DFT results

Q: What does DFT-r2SCAN give for Al9 Ir2 (P21/c)?
A: The energy above the hull (EAH) is 0.0 meV/atom, the atomization energy per atom is 4.78 eV per atom, the density of states at the Fermi level is 0.20 per eV per atom, the unrenormalised electronic heat capacity coefficient is 5.3 mJ/(mol K²), the mass per unit volume is 5.87 g/cc and the heat of formation with spin-orbit effects included is -0.542 eV per atom.

Q: What does DFT-r2SCAN give for Al3 La5 Sr1 (P63/mcm)?
A: The energy above the hull (EAH) is 58 meV/atom, the atomization energy per atom is 3.84 eV per atom, the density of states at the Fermi level is 0.95 per eV per atom, the unrenormalised electronic heat capacity coefficient is 20.16 mJ/(mol K²) and the mass per unit volume is 5.10 g/cc.

Task: estimate the r2SCAN+rVV10 result for B2 Br15 Y10 (P-1).
Answer: energy above the hull (EAH) 0.0 meV/atom, atomization energy per atom 4.67 eV per atom, density of states at the Fermi level 0.31 per eV per atom, unrenormalised electronic heat capacity coefficient 19.7 mJ/(mol K²) and mass per unit volume 4.65 g/cc

Q: What does DFT-r2SCAN give for Ca3 Pu1 S4 (P4/mmm)?
A: The energy above the hull (EAH) is 28 meV/atom, the atomization energy per atom is 5.03 eV per atom, the density of states at the Fermi level is 0.20 per eV per atom, the unrenormalised electronic heat capacity coefficient is 3.76 mJ/(mol K²), the mass per unit volume is 4.42 g/cc and the heat of formation with spin-orbit effects included is -2.336 eV per atom.

Task: estimate the DFT-r2SCAN result for Fe1 Ga3 Sc2 (P63/mmc).
Answer: energy above the hull (EAH) 42 meV/atom, atomization energy per atom 4.05 eV per atom, density of states at the Fermi level 0.62 per eV per atom, unrenormalised electronic heat capacity coefficient 8.70 mJ/(mol K²) and mass per unit volume 5.96 g/cc

Task: estimate the DFT-r2SCAN result for Mg3 Pt12 Sc1 (P4/mmm).
Answer: energy above the hull (EAH) 2 meV/atom, atomization energy per atom 5.58 eV per atom, density of states at the Fermi level 0.85 per eV per atom, unrenormalised electronic heat capacity coefficient 31.8 mJ/(mol K²), mass per unit volume 16.68 g/cc and heat of formation with spin-orbit effects included -0.719 eV per atom

Task: estimate the DFT-r2SCAN result for La2RuSi3 (Fmmm).
Answer: energy above the hull (EAH) 86 meV/atom, atomization energy per atom 5.47 eV per atom, density of states at the Fermi level 0.71 per eV per atom, unrenormalised electronic heat capacity coefficient 10.08 mJ/(mol K²) and mass per unit volume 5.88 g/cc

Q: What does DFT-r2SCAN give for eta-Ta2N3 (Pnma)?
A: The energy above the hull (EAH) is 55 meV/atom, the atomization energy per atom is 7.29 eV per atom, the density of states at the Fermi level is 0.26 per eV per atom, the unrenormalised electronic heat capacity coefficient is 3.05 mJ/(mol K²), the mass per unit volume is 13.49 g/cc and the heat of formation with spin-orbit effects included is -1.228 eV per atom.